Ag4Hg3Sn2Se9 (space group P1); HSE06; calculated least direct gap 1.00 eV; calculated band gap with spin-orbit coupling 0.95 eV; calculated least direct gap with spin-orbit coupling 0.95 eV
SnZnCu2SeS3 (space group P1), S vacancy, 1a site (0.34, 0.38, 0.23), most favorable growth conditions for the defect; r2SCAN with HSE06 band edges (remark: further charges may be stable); formation energy with Fermi level at valence band top (charge 0) 1.26 eV